First-principles data

[MACE-MPA-0 (machine-learned potential)] MnAl₆Sn₂ intermetallic in P6̄2m, #189: unit-cell volume = 165.4 Å³, number of formula units Z = 1, volume per atom = 18.37 Å³
[SCAN] La₃CuGeSe₇ in P6₃, #173: unit-cell volume = 617.5 Å³, number of formula units Z = 2
[r²SCAN] BaRh₂Ge₂As₄ in P2₁, #4: unit-cell volume (36 atoms) = 786.6 Å³, volume per atom = 21.85 Å³
[r²SCAN] palladium indium selenide Pd₇InSe₂ in I4/mmm, #139: unit-cell volume (Z = 2) = 338.6 Å³
[r²SCAN+rVV10] TaIrAl intermetallic in Imma, #74: unit-cell volume (12 atoms) = 182.2 Å³
[GGA-PBEsol] Cr₂NCl in P3m1, #156 (remark: doubtful): unit-cell volume (Z = 1) = 48.86 Å³, volume per atom = 12.21 Å³
[r²SCAN+rVV10] yttrium bismuth oxide Y₂BiO₅ in P2₁/c, #14: unit-cell volume (Z = 8) = 919.0 Å³
[r²SCAN] SrP₂Se₆ in I4/mcm, #140: unit-cell volume (36 atoms) = 981.0 Å³
[r²SCAN+rVV10] barium strontium arsenide BaSrAs₂ in P6₃/mmc, #194: unit-cell volume (8 atoms) = 267.4 Å³
[r²SCAN] AlTaO4 in P-421m: unit-cell volume (12 atoms) = 123.7 Å³, volume per atom = 10.31 Å³
[r²SCAN+rVV10] C₂₈H₂₂CuN₈O₆ in P1̄, #2: unit-cell volume (Z = 1) = 601.9 Å³
[PET-OMat-S (machine-learned potential)] B6NSb5 in P3m1: unit-cell volume = 199.3 Å³, number of atoms in the cell = 12
[r²SCAN] IrSiP₃ in Pc, #7: unit-cell volume (10 atoms) = 159.6 Å³
[HSE] cadmium zinc selenide Cd₂ZnSe₃ in Cmc2₁, #36: unit-cell volume (24 atoms) = 645.6 Å³
[r²SCAN+D4] tetragonal palladium sulfide: unit-cell volume = 280.0 Å³, number of atoms in the cell = 16
[r²SCAN] SrCa2S3 in P-3m1: unit-cell volume (6 atoms) = 147.8 Å³, volume per atom = 24.63 Å³
[GGA-PBE] SnGe3Si2N8 in Pm: unit-cell volume = 176.4 Å³, number of formula units Z = 1
[TM] MgO2 in Pa-3: unit-cell volume = 112.8 Å³, number of atoms in the cell = 12
[HSE] Mo₂SbP in Pmn2₁, #31: unit-cell volume = 133.1 Å³, number of formula units Z = 2, volume per atom = 16.64 Å³
[r²SCAN] K₆PdPt(HSO₃)₂(SO₃)₂Cl₄ in P1, #1: unit-cell volume (Z = 1) = 553.2 Å³
[r²SCAN] Cs₂LiGe₃Sb in P2₁3, #198: unit-cell volume = 946.1 Å³, number of formula units Z = 4
[PET-OMat-S+D3(BJ) (machine-learned potential)] Al₄Se₃S in P3m1, #156: unit-cell volume = 189.3 Å³, number of atoms in the cell = 8
[GGA-PBEsol] WTi3C4 in R-3m: unit-cell volume (hexagonal axes) = 239.4 Å³, number of formula units Z = 3
[SCAN] CsPN₂ in Fd3̄m, #227: unit-cell volume (Z = 8) = 439.8 Å³
[MACE-MPA-0 (machine-learned potential)] WMoCo₆ intermetallic in P6̄m2, #187: unit-cell volume = 92.60 Å³, number of atoms in the cell = 8, volume per atom = 11.57 Å³
[GGA-PBEsol] LiAg intermetallic in P4/mmm, #123: unit-cell volume = 29.99 Å³, number of atoms in the cell = 2
[GGA-PBEsol] YPd₂Au₈ intermetallic in C2/m, #12: unit-cell volume = 379.0 Å³, number of formula units Z = 2
[GGA-PBEsol] niobium manganese antimonide NbMnSb in P4/nmm, #129: unit-cell volume = 101.8 Å³, number of formula units Z = 2, volume per atom = 16.96 Å³
[PET-OMAD-S (machine-learned potential)] HgZnSiTe₄ in I4̄, #82: unit-cell volume = 438.2 Å³, number of formula units Z = 2
[r²SCAN+D3(BJ)] Rb₂TiCl₄Br₂ in I4/mmm, #139: unit-cell volume = 511.9 Å³, number of formula units Z = 2
[HSE] TiAlTa2C4 in P2/m: unit-cell volume = 83.42 Å³, number of formula units Z = 1
[PET-OMat-S (machine-learned potential)] sodium lithium niobium oxide NaLiNb₂O₆ in R3, #146: unit-cell volume (hexagonal axes) = 377.3 Å³, number of formula units Z = 3